Calculated properties

When In4Ga2As3Sb3 (P3m1) is calculated with DFT (r2SCAN), the unit cell volume is 358.8 Å³ and the number of formula units Z is 1.
We ran DFT (r2SCAN) on Zr₂SnGeSbTe (P4mm, no. 99) and found that its unit cell volume (Z = 2) is 275.4 Å³.